Calculated properties

We ran RPA+ on r2SCAN's orbitals on Br migration by the interstitial mechanism in ZnSe (zinc-blende, charge -1) (remark: this method missed its lab check) and found that its migration barrier in all three dimensions is 0.25 eV.
We ran hybrid DFT (HSE06) on diffusion of oxygen-site sulfur via oxygen vacancies in polar orthorhombic HfO2 (neutral) (remark: At the highest saddle the closed shell isn't the lowest electronic state; In earlier runs, with structures that HSE06 relaxed itself, its barrier was 2.83 eV, so r2SCAN's may not suit this or the later methods; this method missed its lab check) and found that its [1 0 0] migration barrier is 2.94 eV.
When cobalt diffusing interstitially in garnet Y3Al5O12 (neutral, unpaired electrons: 1) is calculated with DFT (r2SCAN), the energy barrier for three-dimensional migration is 0.33 eV.
When germanium diffusing interstitially in bulk 2H-MoS2 (neutral) is calculated with hybrid DFT (HSE06) (remark: r2SCAN's barrier changed by -0.16 eV from the smaller supercell to the larger, so it may not be converged in the cell's size), the migration barrier in the (0 0 1) plane is 0.71 eV.
When ruthenium diffusing interstitially in ordered zinc-blende In0.5Ga0.5As (+1 charge state, unpaired electrons: 1) is calculated with RPA+ on r2SCAN's orbitals (remark: The search reached its limit of time before it had tried every likely hop, so a lower path is likelier than usual; r2SCAN's gap at that k-point is only 0.45 eV in one structure, and the RPA is unsure at small gaps), the migration barrier in the (0 0 1) plane is 0.60 eV.